## CoNiZnZr in F-43m, -0.5% uniaxial deformation along [111]
HSE06 results
computed band gap: 0.00 eV

## ordered K0.2Na0.8I in Immm, (100) face, 4.6 Å slab
HSE12 results
remark: doubtful: it includes the strain energy of another functional's geometry
surface energy: 0.16 J/m²

## BaGa3Pt5 in Cmcm
r2SCAN results
colour CIELAB (L*): 79
colour CIELAB (a*): -1
colour CIELAB (b*): 2
colour CIELAB (C*): 2

## ErGeIr in Pnma, (100) face
r2SCAN results
work function: 3.30 eV